Simulation summary

| Crystal | Space group | Theory | Result |
|---|---|---|---|
| CaNi2Si | Cmcm, orthorhombic | DFT (r2SCAN) | calcium 3d density of states at the Fermi energy per eV per calcium atom 0.22; nickel 3d density of states at the Fermi energy per eV per nickel atom 0.33; silicon 3p density of states at the Fermi energy per eV per silicon atom 0.29 |
| AlAu3La3Mg2 | Amm2, orthorhombic | DFT (r2SCAN) | lanthanum 5d density of states at the Fermi energy per eV per lanthanum atom 1.06; lanthanum 4f density of states at the Fermi energy per eV per lanthanum atom 0.13; gold 5d density of states at the Fermi energy per eV per gold atom 0.058; aluminum 3p density of states at the Fermi energy per eV per aluminum atom 0.64 |
| LuRhAl | Pnma | DFT (r2SCAN) | lutetium 5d density of states at the Fermi energy per eV per lutetium atom 0.54; lutetium 4f density of states at the Fermi energy per eV per lutetium atom 0.004; rhodium 4d density of states at the Fermi energy per eV per rhodium atom 0.33; aluminum 3p density of states at the Fermi energy per eV per aluminum atom 0.43 |
| Fe4GaV | Cmmm, orthorhombic | DFT (r2SCAN) | vanadium 3d density of states at the Fermi energy per eV per vanadium atom 0.84; iron 3d density of states at the Fermi energy per eV per iron atom 0.56; gallium 4s density of states at the Fermi energy per eV per gallium atom 0.044; gallium 4p density of states at the Fermi energy per eV per gallium atom 0.24 |
| CoPtTe4 | C2/m, monoclinic | r2SCAN+rVV10 | cobalt 3d density of states at the Fermi energy per eV per cobalt atom 0.26; platinum 5d density of states at the Fermi energy per eV per platinum atom 0.083; tellurium 5s density of states at the Fermi energy per eV per tellurium atom 0.009; tellurium 5p density of states at the Fermi energy per eV per tellurium atom 0.30 |
| Co2Hf3Ir | Cmmm, orthorhombic | DFT (r2SCAN) | hafnium 5d density of states at the Fermi energy per eV per hafnium atom 0.56; cobalt 3d density of states at the Fermi energy per eV per cobalt atom 0.16; iridium 5d density of states at the Fermi energy per eV per iridium atom 0.32 |
| Cu5ZnAl4 | P4/mmm | DFT (r2SCAN) | copper 3d density of states at the Fermi energy per eV per copper atom 0.057; zinc 3d density of states at the Fermi energy per eV per zinc atom 0.006; aluminum 3p density of states at the Fermi energy per eV per aluminum atom 0.17 |
| InRh3V2 | P4/mmm, tetragonal | DFT (r2SCAN) | vanadium 3d density of states at the Fermi energy per eV per vanadium atom 1.05; rhodium 4d density of states at the Fermi energy per eV per rhodium atom 0.37; indium 5s density of states at the Fermi energy per eV per indium atom 0.028; indium 5p density of states at the Fermi energy per eV per indium atom 0.11 |
| EuCrH5 | Pnma | DFT (r2SCAN) | europium 5d density of states at the Fermi energy per eV per europium atom 0.049; europium 4f density of states at the Fermi energy per eV per europium atom 0.46; chromium 3d density of states at the Fermi energy per eV per chromium atom 0.16; hydrogen 1s density of states at the Fermi energy per eV per hydrogen atom 0.007 |
| AuGa2LaZn | I-4m2, tetragonal | DFT (r2SCAN) | lanthanum 5d density of states at the Fermi energy per eV per lanthanum atom 0.63; lanthanum 4f density of states at the Fermi energy per eV per lanthanum atom 0.083; gold 5d density of states at the Fermi energy per eV per gold atom 0.085; zinc 3d density of states at the Fermi energy per eV per zinc atom 0.011; gallium 4s density of states at the Fermi energy per eV per gallium atom 0.041; gallium 4p density of states at the Fermi energy per eV per gallium atom 0.31 |
| MgHfZn2 | P4/mmm | DFT (r2SCAN) | hafnium 5d density of states at the Fermi energy per eV per hafnium atom 1.10; zinc 3d density of states at the Fermi energy per eV per zinc atom 0.013 |
| Ca2Ir2ZnIn3 | Cm | DFT (r2SCAN) | calcium 3d density of states at the Fermi energy per eV per calcium atom 0.28; iridium 5d density of states at the Fermi energy per eV per iridium atom 0.50; zinc 3d density of states at the Fermi energy per eV per zinc atom 0.014; indium 5s density of states at the Fermi energy per eV per indium atom 0.057; indium 5p density of states at the Fermi energy per eV per indium atom 0.46 |
| AuSr3Zn3 | C2/m, monoclinic | DFT (r2SCAN) | strontium 4d density of states at the Fermi energy per eV per strontium atom 0.84; gold 5d density of states at the Fermi energy per eV per gold atom 0.048; zinc 3d density of states at the Fermi energy per eV per zinc atom 0.005 |
| AlSe4V2 | Fd-3m, cubic | DFT (r2SCAN) | aluminum 3p density of states at the Fermi energy per eV per aluminum atom 0.041; vanadium 3d density of states at the Fermi energy per eV per vanadium atom 2.12; selenium 4p density of states at the Fermi energy per eV per selenium atom 0.22 |
| Al4Mg5Pd4 | I4/m, tetragonal | DFT (r2SCAN) | palladium 4d density of states at the Fermi energy per eV per palladium atom 0.10; aluminum 3p density of states at the Fermi energy per eV per aluminum atom 0.30 |